DFT results

[PET-OMAD-S (machine-learned potential)] orthorhombic W2Ru5Ag [Amm2, orthorhombic]: volume per atom = 14.1 Å³/atom
[SevenNet-0 (machine-learned potential)] orthorhombic BaAg3Pb [Fmm2, orthorhombic] (remark: doubtful: it relaxed to a cell whose proportions differ from the given one's by over 8%): volume per atom = 27.8 Å³/atom
[r²SCAN with HSE06 band edges] tetragonal CaMg3SiN4 [I4_1/a, tetragonal], Mn_Mg, 16f site at (0.02, 0.09, 0.06), most favorable growth conditions for the defect: defect formation energy ΔHD,q (q = +3, EF = EV) = -2.64 eV, defect formation energy ΔHD,q (q = +2, EF = EV) = -2.27 eV, defect formation energy ΔHD,q (q = -1, EF = EV) = 3.71 eV, defect formation energy ΔHD,q (q = -2, EF = EV) = 7.73 eV
[r2SCAN] monoclinic gadolinium disulfide [P2_1/c, monoclinic]: elastic stiffness constant C44 = 60.6 GPa, elastic stiffness constant C55 = 38.3 GPa, elastic stiffness constant C66 = 41.1 GPa, elastic stiffness constant C15 = 0.4 GPa, elastic stiffness constant C25 = 3.9 GPa, elastic stiffness constant C35 = 8.2 GPa
[r2SCAN] orthorhombic ScTaB3 [Cmcm, orthorhombic]: enthalpy of formation = -0.89 eV per atom
[r²SCAN+U+rVV10] monoclinic TlBaCu2Cl6 [C2/c, monoclinic]: calculated Eg^SOC = 0.00 eV
[HSE06 with spin–orbit coupling] Rb2Si4O9 [P63/m], holes: thermoelectric power at 600 K and a carrier density of 1e+18 cm⁻³ = 769 μV K⁻¹, thermoelectric power at 600 K and a carrier density of 1e+19 cm⁻³ = 570 μV K⁻¹, thermoelectric power at 600 K and a carrier density of 1e+20 cm⁻³ = 372 μV K⁻¹, thermoelectric power at 600 K and a carrier density of 1e+21 cm⁻³ = 178 μV K⁻¹
[PET-OMat-S (machine-learned potential)] rhombohedral Mg2Cd3S3Te2 [R3m, rhombohedral] (remark: without LO-TO splitting): top zone-centre optical mode = 351 1/cm